DFT (r2SCAN) gives TaNbN2 (space group P-6m2) a frequency of the lowest Γ-point optical mode (negative values denote imaginary frequencies) of 179.8 cm⁻¹.
PET-OMat-S (machine-learned potential) gives GaAl₂PN₄ (space group I4̄2m) a frequency of the lowest Γ-point optical mode (negative values denote imaginary frequencies) of -73.80 cm⁻¹.
DFT (PBEsol) predicts that fluorite-type NiSi₂ (at 6 GPa) has a frequency of the lowest Γ-point optical mode (negative values denote imaginary frequencies) of 332.3 cm⁻¹, a λ_ep of 0.267 and an electron mean free path (EMFP) at 300 K of 13.88 nm.
PET-OMat-S (machine-learned potential) gives NbVC₂ (space group P6̄m2) a frequency of the lowest Γ-point optical mode (negative values denote imaginary frequencies) of 247.6 cm⁻¹.
DFT (PBEsol) predicts that Ge3C (space group P-4m2) has a frequency of the lowest Γ-point optical mode (negative values denote imaginary frequencies) of 95.74 cm⁻¹.
MACE-MPA-0 (machine-learned potential) predicts that RuMo₃N₄ (space group P6̄m2) has a frequency of the lowest Γ-point optical mode (negative values denote imaginary frequencies) of 38.95 cm⁻¹.
DFT (PBEsol) predicts that Sr2ZnN2 (space group I4/mmm) has a frequency of the lowest Γ-point optical mode (negative values denote imaginary frequencies) of 110.2 cm⁻¹, an average lattice thermal conductivity at 300 K of 6.433 W m-1 K-1, a basal-plane (⊥ c) lattice thermal conductivity at T = 300 K of 5.826 W m-1 K-1, a κ_ph ∥ c at 300 K of 7.646 W m-1 K-1 and an average lattice thermal conductivity of the isotopically pure crystal at 300 K of 6.584 W m-1 K-1.
DFT (PBEsol) predicts that MoB (space group Cmcm) (on the lattice of NbB) has a frequency of the lowest Γ-point optical mode (negative values denote imaginary frequencies) of 155.6 cm⁻¹, a λ_ep of 0.776 and an electron mean free path (EMFP) at 300 K of 3.920 nm.